{"compound": "BiSb2O4I", "space_group": "P4/mmm", "method": "DFT-r2SCAN", "total magnetic moment per formula unit [μB]": 0.00}
{"compound": "TiV2MoO6 (titanium vanadium molybdenum oxide)", "space_group": "R3, No. 146", "method": "DFT-HSE06", "remark": "doubtful; other calculations of this phase find no net moment", "total magnetic moment per formula unit [μB]": 2.0}
{"compound": "SrRu2P2 (strontium ruthenium phosphide)", "space_group": "I4/mmm, No. 139", "method": "DFT-PBE", "total magnetic moment per formula unit [μB]": 0.00}
{"compound": "HfFeGe2 (hafnium iron germanide)", "space_group": "Immm, No. 71", "method": "DFT-PBE", "remark": "another spin order may be lower", "total magnetic moment per formula unit [μB]": 1.08}